{"compound": "zinc-blende InP", "space_group": "F-43m", "method": "DFT-HSE06", "cell volume V [Å³]": 205.8, "number of atoms in the cell": 8}
{"compound": "As3In4P", "space_group": "Pm-3m", "method": "r2SCAN+D4", "unit-cell volume [Å³]": 177.2, "number of atoms in the cell": 8}
{"compound": "InW2N5", "space_group": "Pbam", "method": "DFT-r2SCAN", "unit cell volume (16 atoms) [Å³]": 242.1, "volume per atom [Å³]": 15.13}
{"compound": "BPt6Ti2", "space_group": "Fm-3m", "method": "PET-OMat-S (machine-learned potential)", "conventional cell volume [Å³]": 538.8, "number of atoms in the cell": 36}
{"compound": "Si5Ge", "space_group": "P21", "method": "Tersoff (force field)", "unit cell volume (Z = 2) [Å³]": 231.0, "volume per atom [Å³]": 19.25}
{"compound": "Au2Sr", "space_group": "P6/mmm", "method": "DFT-PBE", "volume of the conventional unit cell [Å³]": 78.60, "number of atoms in the cell": 3}
{"compound": "HfGeS4", "space_group": "I41/a", "method": "DFT-PBEsol", "conventional cell volume [Å³]": 451.0, "number of formula units Z": 4, "volume per atom [Å³]": 18.79}
{"compound": "HfZr2TiN2", "space_group": "Amm2", "method": "N12", "conventional cell volume [Å³]": 174.4, "number of atoms in the cell": 12}
{"compound": "PPdS", "space_group": "P2_1/c", "method": "HSEsol", "unit cell volume (12 atoms) [Å³]": 204.2, "volume per atom [Å³]": 17.02}
{"compound": "Ba7Bi2InO2", "space_group": "I4/mmm", "method": "r2SCAN+rVV10", "unit cell volume [Å³]": 847.9, "number of formula units Z": 2}
{"compound": "Co3Lu", "space_group": "R-3m", "method": "DFT-PBEsol", "unit cell volume (hexagonal axes) [Å³]": 483.1, "number of formula units Z": 9, "volume per atom [Å³]": 13.42}
{"compound": "AgInSr3", "space_group": "Cmcm", "method": "PET-MAD-S 1.6 (machine-learned potential)", "unit cell volume (Z = 4) [Å³]": 733.0}
{"compound": "Al4Cu2NbTa", "space_group": "C2", "method": "DFT-PBEsol", "cell volume [Å³]": 713.8, "number of atoms in the cell": 48}
{"compound": "CHf4N", "space_group": "Cmmm", "method": "MACE-MPA-0 (machine-learned potential)", "volume of the unit cell [Å³]": 191.6, "number of formula units Z": 2, "volume per atom [Å³]": 15.96}
{"compound": "AlB2-type TaB2", "space_group": "P6/mmm", "method": "MACE-MPA-0 (machine-learned potential)", "conventional cell volume (Z = 1) [Å³]": 27.66}
{"compound": "As5Cu4Y2", "space_group": "I4/mmm", "method": "PET-MAD-S 1.6 (machine-learned potential)", "unit cell volume [Å³]": 389.4, "number of formula units Z": 2}